Calculated properties

At the r2SCAN level, YMgCu4 (F-43m) shows a λ_ep⟨(ħω)²⟩ with the r²SCAN functional of 81 meV² and a logarithmic average phonon frequency ω_log in r2SCAN of 15.7 meV.